Computed values

Compound & Space group & Method & Calculated band gap [eV] \\
\hline
CeUPu2N4 & P2/m & HSE06 hybrid DFT & 0.00 \\